Simulation summary

Task: estimate the PBEsol result for TaMnNi2 (I4/mmm).
Answer: orbital magnetic moment μL of the most magnetic species -0.007 Bohr magnetons

Q: What does LDA give for cubic CoGaRuTa (F-43m)?
A: The orbital magnetic moment μL of the most magnetic species is 0.027 Bohr magnetons.

Q: What does rVV10 give for cubic FeMnPtTi (F-43m) (under biaxial strain of +2.25% in the (001) plane)?
A: The orbital magnetic moment μL of the most magnetic species is 0.035 Bohr magnetons, the E_strained − E_unstrained is 6.801 meV per atom and the mean in-plane stress (negative in compression) is 3.739 GPa.

Q: What does PBEsol give for cubic CoV (Pm-3m) (uniaxial [111] strain of +1.5%)?
A: The orbital magnetic moment μL of the most magnetic species is 0.037 Bohr magnetons, the E_strained − E_unstrained is 2.130 meV per atom and the uniaxial stress (tension positive) is 3.875 GPa.